According to r2SCAN, In2Au4Na (space group I4/mmm) has a cell volume V of 285.9 Å³, a number of formula units Z of 2 and a volume per atom of 20.42 Å³.

At the r²SCAN+D3(BJ) level, Sn2HfS3Se3 (space group P3m1) shows a cell volume of 219.1 Å³ and a number of atoms in the cell of 9.